Formula; Space group; Theory; Result
orthorhombic InB₇N₈; Pmm2; PBE+D3(BJ); conventional cell volume (16 atoms) 164.9 Å³
orthorhombic Cu₅ZnGa₂; Pmm2; r²SCAN; unit cell volume (8 atoms) 99.68 Å³
monoclinic CoMnF₆; C2/c; r2SCAN+U; "unit-cell volume 542.4 Å³; number of formula units Z 4"
orthorhombic PtS₂; Pbca; r2SCAN+rVV10; "cell volume 239.5 Å³; number of atoms in the cell 12"
cubic ZrB₁₂; Fm3̄m; HISS; cell volume (Z = 4) 395.3 Å³
trigonal Rb₂Sn₂SbBi; P3m1; SevenNet-l3i5 (machine-learned potential); volume of the unit cell (Z = 1) 252.6 Å³
orthorhombic HfFeP; Pnma; SevenNet-l3i5 (machine-learned potential); "unit cell volume 163.9 Å³; number of formula units Z 4"
trigonal GeH; P3̄m1; r2SCAN+rVV10; "cell volume 68.56 Å³; number of formula units Z 2; volume per atom 17.14 Å³"